{"compound": "Hf2CoRh", "space_group": "P4/mmm", "method": "PBEsol+DMFT", "Sommerfeld coefficient γ [mJ/(mol K²)]": 13.044}
{"compound": "TiRuNiAl", "space_group": "F-43m", "method": "GGA-PBEsol", "frequency of the lowest Γ-point optical mode (negative values denote imaginary frequencies) [cm^-1]": 196.8, "direction-averaged CLTE at 300 K [ppm/°C]": 8.366, "Grüneisen parameter at 300 K": 1.742, "CP(T = 300 K) [J/(mol K)]": 93.16, "entropy at 298.15 K [J/(mol K)]": 106.72}